tetragonal intermetallic FeNiZn₂ (P4/mmm, no. 123); BLYP; unit cell volume 52.50 Å³; number of formula units Z 1; volume per atom 13.13 Å³
trigonal Ba₅V₄O₁₅ (barium vanadium oxide) (P3̄m1, no. 164); PBEsol; unit cell volume (24 atoms) 306.9 Å³; volume per atom 12.79 Å³
Mg2Zn4Se3S2Te (P1); PBEsol; unit cell volume 279.5 Å³; number of formula units Z 1
Cu7Al2Ga2 (P-6m2); PET-MAD-S 1.6 (machine-learned potential); unit cell volume 143.7 Å³; number of formula units Z 1